| Crystal | Theory | Result |
|---|---|---|
| I41/amd TaBO4(100) on Pm-3m ScF3(110) | r2SCAN+rVV10 with HSE06 band edges | valence offset (film less substrate) 2.46 eV; conduction offset (film less substrate) -1.04 eV |
| cubic GaN (110) deposited on eulytite-type Bi4Ge3O12 (110) | r2SCAN+rVV10 with HSE06 band edges | valence offset (film less substrate) 1.43 eV |
| F-43m ZnTe(100) on Fm-3m SrS(100) | r2SCAN+rVV10 with HSE06 band edges | valence offset (film less substrate) 1.56 eV; conduction offset (film less substrate) 0.18 eV |
| Cmcm CaSO4(100) on I4/mmm Bi2O2Te(101) | r2SCAN+rVV10 with HSE06 band edges | valence offset (film less substrate) -4.76 eV; conduction offset (film less substrate) 3.25 eV |